First-principles data

r2SCAN run on Mg5 Rh6 Y1 (space group #65) finished: unit cell volume = 374.6 Å³, number of formula units Z = 2, volume per atom = 15.61 Å³